1. hexagonal AlC2TaTi2 (space group P6_3/mmc): Ziman's formula (on r²SCAN's electron-phonon coupling, with PBEsol's spin-orbit correction) r2SCAN phonon-limited temperature coefficient of resistivity α at room temperature with any correction for spin-orbit coupling 0.445 % per K
2. TaMo2B2 (space group P4/mbm): Ziman's formula (on r²SCAN's electron-phonon coupling, with PBEsol's spin-orbit correction) r2SCAN phonon-limited temperature coefficient of resistivity α at room temperature with any correction for spin-orbit coupling 0.393 % per K
3. tetragonal GeLaPt (space group I4_1md): Ziman's formula (on r²SCAN's electron-phonon coupling, with PBEsol's spin-orbit correction) r2SCAN phonon-limited temperature coefficient of resistivity α at room temperature with any correction for spin-orbit coupling 0.344 % per K